DFT results

Within r²SCAN+rVV10, Ta0.77Ti0.16Nb0.07O2.42 glass (remark: a learned potential made the glass) is found to have a c_v (harmonic, 500 K) of 0.390 J/g·K and a c_v (harmonic, 600 K) of 0.405 J/g·K. Sb20Se32Si13Te35 glass was studied in r²SCAN+rVV10 (remark: a learned potential made the glass), where its c_v (harmonic, 100 K) equals 0.185 J/g·K, its c_v (harmonic, 150 K) equals 0.213 J/g·K, its c_v (harmonic, 200 K) equals 0.227 J/g·K, its c_v (harmonic, 250 K) equals 0.235 J/g·K, its c_v (harmonic, 300 K) equals 0.241 J/g·K and its c_v (harmonic, 400 K) equals 0.246 J/g·K. Within r²SCAN+rVV10, amorphous Al48Si36P16 oxide (remark: a learned potential made the glass) is found to have a c_v (harmonic, 500 K) of 0.982 J/g·K and a c_v (harmonic, 600 K) of 1.04 J/g·K. Sb18Se5Si7Te70 glass was studied in r²SCAN+rVV10 (remark: a learned potential made the glass), where its c_v (harmonic, 100 K) equals 0.172 J/g·K, its c_v (harmonic, 150 K) equals 0.190 J/g·K, its c_v (harmonic, 200 K) equals 0.199 J/g·K, its c_v (harmonic, 250 K) equals 0.203 J/g·K, its c_v (harmonic, 300 K) equals 0.206 J/g·K and its c_v (harmonic, 400 K) equals 0.209 J/g·K. Within r²SCAN+rVV10, Sb21Se79 glass is found to have a c_v (harmonic, 100 K) of 0.214 J/g·K, a c_v (harmonic, 150 K) of 0.246 J/g·K, a c_v (harmonic, 200 K) of 0.261 J/g·K, a c_v (harmonic, 250 K) of 0.268 J/g·K, a c_v (harmonic, 300 K) of 0.273 J/g·K and a c_v (harmonic, 400 K) of 0.277 J/g·K. Sr0.4Al0.3Si0.3O1.45 glass was studied in r²SCAN+rVV10 (remark: a learned potential made the glass), where its c_v (harmonic, 100 K) equals 0.245 J/g·K, its c_v (harmonic, 150 K) equals 0.356 J/g·K, its c_v (harmonic, 200 K) equals 0.443 J/g·K, its c_v (harmonic, 250 K) equals 0.512 J/g·K, its c_v (harmonic, 300 K) equals 0.567 J/g·K and its c_v (harmonic, 400 K) equals 0.644 J/g·K. amorphous B56H44 at 1.771 g/cm³ was studied in r²SCAN+rVV10 (remark: a learned potential made the glass; the glass is under strong stress), where its c_v (harmonic, 100 K) equals 0.198 J/g·K, its c_v (harmonic, 150 K) equals 0.415 J/g·K, its c_v (harmonic, 200 K) equals 0.707 J/g·K, its c_v (harmonic, 250 K) equals 1.03 J/g·K, its c_v (harmonic, 300 K) equals 1.34 J/g·K and its c_v (harmonic, 400 K) equals 1.87 J/g·K. Within r²SCAN+rVV10, Ta0.54Ti0.36Hf0.1O2.27 glass (remark: a learned potential made the glass) is found to have a c_v (harmonic, 500 K) of 0.423 J/g·K and a c_v (harmonic, 600 K) of 0.439 J/g·K.